First-principles data

ordered Ba$_{0.5}$Sr$_{0.5}$Te (P4/mmm, #123) (+2% axial strain in the [001] direction) was studied in WC, where its strain energy per atom equals 4.063 meV atom⁻¹ and its stress along the uniaxial loading direction (positive for tension) equals 1.527 GPa. Within r2SCAN meta-GGA, LaFeSiN (P4/nmm, #129) is found to have a lanthanum electric field gradient (V$_{zz}$) of -4.14 ×10²¹ V/m², an asymmetry parameter of the electric field gradient at La of 0.00, a modulus of the lanthanum nuclear quadrupole coupling e²Qq/h of 20.6 MHz, a highest La NQR frequency of 4.42 MHz, an iron electric field gradient (V$_{zz}$) of -3.75 ×10²¹ V/m² and an asymmetry parameter of the electric field gradient at Fe of 0.00. Va$_\text{Al}$ migration in Mg-Al compound MgAl$_2$ (I4$_1$/amd, #141) (path: the easiest) was studied in r2SCAN on a learned potential's paths, where its migration energy ΔE$_m$ equals 0.63 eV. SrAlGeH (P3m1) (+1% biaxial strain in the (10-10) plane) was studied in DFT (PBEsol), where its orientationally averaged effective hole mass (harmonic average) equals 0.839 m0, its strain energy per atom equals 1.137 meV atom⁻¹ and its average in-plane normal stress (+ tensile, − compressive) equals 1.018 GPa. Within r2SCAN meta-GGA, the Ta-Ru-Sn compound Ta$_2$Ru$_3$Sn$_2$ (R3m, #160) is found to have an average energy of the polar longitudinal-optic modes of 31 meV. Within rVV10, C$_7$H$_4$Br$_2$O (P2$_1$/m, #11) ((010) in-plane biaxial strain of +3%, no out-of-plane cell relaxation) is found to have an orientationally averaged effective hole mass (harmonic average) of 1.371 m0, a strain energy per atom of 2.434 meV atom⁻¹ and an average in-plane normal stress (+ tensile, − compressive) of 0.905 GPa. rubidium manganese vanadium fluoride (Rb$_2$MnVF$_6$) (Fm-3m, #225) was studied in HSE06 hybrid DFT, where its calculated smallest valence-to-conduction band separation at the same k-point equals 3.91 eV. Within r2SCAN meta-GGA, Ba2TiSi2O8 (P4bm) is found to have an elastic constant C$_{11}$ of 197 GPa, an elastic constant C$_{12}$ of 95.1 GPa, an elastic constant C$_{13}$ of 50.3 GPa, an elastic constant C$_{33}$ of 99.2 GPa, an elastic constant C$_{44}$ of 25.6 GPa and an elastic constant C$_{66}$ of 71.5 GPa. When it is measured, the C11 is 166 GPa (fresnoite, 298 K), the C12 is 58 GPa (fresnoite, 298 K), the C13 is 44 GPa (fresnoite, 298 K), the C33 is 83 GPa (fresnoite, 298 K, constant electric field), the C44 is 33 GPa (fresnoite, 298 K, constant electric field) and the C66 is 69.4 GPa (fresnoite, 298 K).